When trigonal BaSi2 (space group P-3m1) (at 2 GPa) is calculated with PBEsol, the softest optical mode frequency at q = 0 (negative if unstable) is 153.0 cm-1, the linear CTE α_avg (300 K) is 8.871 ppm/K, the heat-capacity-weighted average of the mode Grüneisen parameters at 300 K is 1.088, the C_p at 300 K is 69.06 J/(mol K) and the third-law entropy at 298.15 K is 93.45 J/(mol K). When BaSi2 (Pnma) at ambient pressure is measured, the linear thermal expansion coefficient is 8.2 10⁻⁶/K (293 to 923 K).
We ran PBEsol on Ba2SbCl (space group R-3m) and found that its softest optical mode frequency at q = 0 (negative if unstable) is 72.25 cm-1, its linear CTE α_avg (300 K) is 27.34 ppm/K, its heat-capacity-weighted average of the mode Grüneisen parameters at 300 K is 1.587, its C_p at 300 K is 102.08 J/(mol K) and its third-law entropy at 298.15 K is 196.72 J/(mol K).
We ran PET-OMAD-S (machine-learned potential) on MgSiO3 (space group C2/m) and found that its softest optical mode frequency at q = 0 (negative if unstable) is 152.8 cm-1, its linear CTE α_avg (300 K) is 10.48 ppm/K, its heat-capacity-weighted average of the mode Grüneisen parameters at 300 K is 1.383, its C_p at 300 K is 82.95 J/(mol K) and its third-law entropy at 298.15 K is 66.10 J/(mol K). In experiments on MgSiO3 (enstatite, Pbca), the Grüneisen parameter is 1.23 (300 K), the heat capacity is 81.84 J/(mol K) (298 K) and the standard entropy is 67.9 J/(mol K) (298 K). In experiments on MgSiO3 (orthoenstatite, Pbca), the linear thermal expansion coefficient is 12 10⁻⁶/K (mean up to 1000 C, approximate).
When TaMoN (space group P4/nmm) is calculated with PET-OMAD-S (machine-learned potential), the softest optical mode frequency at q = 0 (negative if unstable) is 119.3 cm-1, the linear CTE α_avg (300 K) is 4.327 ppm/K, the heat-capacity-weighted average of the mode Grüneisen parameters at 300 K is 1.429, the C_p at 300 K is 61.38 J/(mol K) and the third-law entropy at 298.15 K is 66.36 J/(mol K).
When CaAl2La (space group Fm-3m) is calculated with PBEsol, the softest optical mode frequency at q = 0 (negative if unstable) is 161.6 cm-1, the linear CTE α_avg (300 K) is 13.94 ppm/K, the heat-capacity-weighted average of the mode Grüneisen parameters at 300 K is 1.266, the C_p at 300 K is 98.08 J/(mol K) and the third-law entropy at 298.15 K is 144.96 J/(mol K).
When GaIn2AlN4 (space group I-4) is calculated with PBEsol, the softest optical mode frequency at q = 0 (negative if unstable) is 142.0 cm-1, the linear CTE α_avg (300 K) is 3.706 ppm/K, the heat-capacity-weighted average of the mode Grüneisen parameters at 300 K is 0.782, the C_p at 300 K is 145.44 J/(mol K) and the third-law entropy at 298.15 K is 142.72 J/(mol K).
We ran PET-OMAD-S (machine-learned potential) on TaRu2In (space group Fm-3m) and found that its softest optical mode frequency at q = 0 (negative if unstable) is 138.9 cm-1, its linear CTE α_avg (300 K) is 7.087 ppm/K, its heat-capacity-weighted average of the mode Grüneisen parameters at 300 K is 1.946, its C_p at 300 K is 95.28 J/(mol K) and its third-law entropy at 298.15 K is 128.48 J/(mol K).
We ran PET-OMAD-S (machine-learned potential) on YOF (space group Pnma) and found that its softest optical mode frequency at q = 0 (negative if unstable) is 63.99 cm-1, its linear CTE α_avg (300 K) is 9.007 ppm/K, its heat-capacity-weighted average of the mode Grüneisen parameters at 300 K is 0.941, its C_p at 300 K is 62.82 J/(mol K) and its third-law entropy at 298.15 K is 63.93 J/(mol K).